Compound & Theory & Remark & Pressure in the simulation cell [GPa] \\
\hline
amorphous Si78H16N6 at 2.285 g/cm³ & r2SCAN+rVV10 & a learned potential made the glass & 2.1 \\